VPt on AlGaN2(10-10) was studied in r2SCAN with HSE06 band edges (remark: this method failed its lab check), where its φ$_{Bn}$ equals 1.99 eV and its φ$_{Bp}$ equals 2.19 eV.
Within r2SCAN, Sc$_{2}$Co$_{4}$GaGe$_{3}$ (space group P$\bar{4}$m2) is found to have a K$_{0}$ of 138 GPa.